Simulation summary

## YNiF5 [C2/c]
r²SCAN+U shifted to the HSE06 gap results
E_onset (direct absorption, α = 1/μm): 6.60 eV
calculated blueshift of the absorption onset from the bandgap: 0.24 eV
E_onset (direct absorption, α = 10/μm): 8.80 eV
direct optical absorption coefficient α at λ = 589 nm: 0.00 per μm
ideal PCE at 0.5 μm absorber thickness (direct transitions only): 0.0 %

## Bi12GeO20 [I23]
r²SCAN results
atomization energy per atom: 4.03 eV per atom

## CaZnAs2 [P4/nmm]
r²SCAN results
CIELAB lightness: 56
CIE a*: 8
color parameter b*: -12
CIE 1976 a,b chroma: 15

## MnxFe1−xCoP (x = 0.25) [Pnma], chemically disordered alloy
r²SCAN results
energy of mixing: 0.4 meV/atom
interaction parameter Ω: 0.007 eV per shared site
net spin moment m_s: 0.82 μB per atom
mass density: 7.37 g/cm³
volume in excess of the Vegard's law prediction: 0.3 %

## Ta3C [Pmmn]
r²SCAN results
abs. cross section per particle volume (small sphere in water, 400–700 nm): 12 μm²/μm³
abs. cross section per particle volume (small sphere in water, 700–1350 nm): 4.4 μm²/μm³

## Se2S [P2/c], temperature: 600, bands: hse06, carriers: holes, doping: 19
strained cells' levels (r²SCAN, without spin-orbit coupling) results
hole deformation potential Ξ_h: 1.2 eV

## C14H9IN2 [P-1]
r²SCAN+rVV10 results
second-order elastic constant C44: 9.1 GPa
second-order elastic constant C55: 4.9 GPa
second-order elastic constant C66: 3.4 GPa
second-order elastic constant C14: 0.6 GPa
second-order elastic constant C15: 0.0 GPa
second-order elastic constant C16: 0.0 GPa

## Ra3ZnTe4 [Pnma]
r²SCAN+rVV10 results
enthalpy of formation: -1.55 eV per atom

## Eu2Cu(SO4)2(TeO3)2 [P-1]
r²SCAN results
logarithmic volume derivative of the magnetic moment: 0.08
B: 53.0 GPa

## I4/m Nb5Se4(100) on Fm-3m KBr(100)
r²SCAN+rVV10 with HSE06 band edges results
remark: this method failed a lab check: a barrier's change between two metals on one substrate
n-type Schottky barrier: 1.81 eV
p-type Schottky barrier: 3.71 eV

## MnPd6Bi [P4/mmm]
r²SCAN results
remark: metallic, and in good metals electrons carry most of the heat
B/G: 3.35
longitudinal elastic wave velocity (v_l): 4.26 km s⁻¹
transverse speed of sound: 1.97 km s⁻¹
Debye sound velocity v_D: 2.22 km s⁻¹
T_Debye: 262 K
minimal lattice thermal conductivity (k_min): 0.72 W m-1 K-1

## YZrAl2 [Pmmm]
r²SCAN results
mean interband ε″ (800–2500 nm): 31